With r²SCAN, we obtain for Mo7Tc (113) [P4/mmm, No. 123] a surface energy of 3.17 J m⁻².